DFT results

orthorhombic rubidium calcium bromide in Pnma, No. 62 by r2SCAN, of the electrons alone, at long wavelengths => birefringence 0.007, RI 1.692